{"formula": "La₂Al₂Se₃S", "sg": "Pm, No. 6", "xc": "PET-OMat-S (machine-learned potential)", "remark": "doubtful: the cell and its end members may not have kept one structure", "energy relative to the composition-weighted average of LaAlSe₂ and LaAlS₂ in their Pmn21 forms [meV atom⁻¹]": 7.568}